At the PBEsol, with HSE06's band energies level, Pb₂TeI₂ (P-3m1, #164) (carriers: electrons) shows an acoustic phonon contribution to electron resistivity (to the nearest 5%) of 0.0 % and a conduction-band density-of-states mass from the HSE06 band structure of 0.36 m_0.